Calculated properties

Calculations on Ta$_3$SiC in Cmcm with phonons alone in PBEsol, at 300 K yield a mean free path of electrons at 300 K of 5.0 nm.